Calculated properties

Au2AlSn (P2_1/m)
functional: r2SCAN
hull distance: 58 meV atom⁻¹
energy of cohesion: 3.64 eV/atom
density of states at the Fermi level: 0.30 per eV per atom
unenhanced Sommerfeld coefficient γ: 2.80 mJ/(mol K²)
theoretical density: 11.56 g cm⁻³
formation energy per atom including spin-orbit coupling: -0.226 eV/atom

Mg4P6N12Te (P6_3mc)
functional: first-order quasi-harmonic phonons in HSE06 (with r2SCAN's k-mesh correction)
HSE06-calculated bulk modulus in the Reuss approximation at room temperature: 149.6 GPa
HSE06 mean CLTE, 300 K to 1000 K: 3.0 10⁻⁶/K
coefficient of linear thermal expansion α_L at room temperature, averaged over directions (HSE06 hybrid functional): 1.5 10⁻⁶/K
average Grüneisen parameter at room temperature (HSE06): 0.39
HSE06 isobaric heat capacity at room temperature: 347 J/(mol K)
thermal pressure coefficient γ_V at room temperature calculated with HSE06: 0.68 MPa/K

NbMo3Ga2C2 (P3m1)
functional: r2SCAN
hull distance: 51 meV atom⁻¹
energy of cohesion: 5.77 eV/atom
density of states at the Fermi level: 0.57 per eV per atom
unenhanced Sommerfeld coefficient γ: 10.72 mJ/(mol K²)
theoretical density: 8.34 g cm⁻³

Tl3Co2Cl8 (C2/m)
functional: r2SCAN+U+rVV10
hull distance: 105 meV atom⁻¹
density of states at the Fermi level: 0.37 per eV per atom
unenhanced Sommerfeld coefficient γ: 11.4 mJ/(mol K²)
theoretical density: 4.69 g cm⁻³
formation energy per atom including spin-orbit coupling: -0.941 eV/atom

Pt7Ni2 (P-31m), external pressure of 5 GPa
functional: PBEsol+DMFT
electronic specific heat coefficient: 58.221 mJ/(mol K²)

NiTi2S4 (C2/m), external pressure of 2 GPa
functional: PBEsol+DMFT
electronic specific heat coefficient: 5.565 mJ/(mol K²)

InNb3S6 (P6_3/mcm)
functional: r2SCAN
hull distance: 10 meV atom⁻¹
energy of cohesion: 5.13 eV/atom
density of states at the Fermi level: 0.36 per eV per atom
unenhanced Sommerfeld coefficient γ: 8.4 mJ/(mol K²)
theoretical density: 4.87 g cm⁻³

Pd4Pt7Cu (P-3m1)
functional: r2SCAN
hull distance: 22 meV atom⁻¹
energy of cohesion: 5.06 eV/atom
density of states at the Fermi level: 1.59 per eV per atom
unenhanced Sommerfeld coefficient γ: 45.0 mJ/(mol K²)
theoretical density: 17.26 g cm⁻³
formation energy per atom including spin-orbit coupling: -0.057 eV/atom